DFT results

With r2SCAN, we obtain for Pd$_{3}$Au$_{2}$Al$_{2}$ in No. 12 a volume of 15.5 Å³/atom.
Calculations on Tl$_{2}$YAuS$_{3}$ in No. 15 with r2SCAN+rVV10 yield a volume of 26.0 Å³/atom.